Calculations on P63/mmc Ti(10-10) on Fddd RuGa2(010) with r2SCAN+rVV10 (remark: this method failed a lab check: work of separation) yield a work of separation (WoS) of 4.35 J m⁻².

Calculations on rhombohedral Bi2GeTe4(0001) with a cubic BaF2(111) overlayer with r2SCAN+rVV10 yield a work of separation (WoS) of 0.301 J m⁻², a minimum atom–atom distance between film and substrate of 3.49 Å and an interface dipole Δ of -0.0533 eV.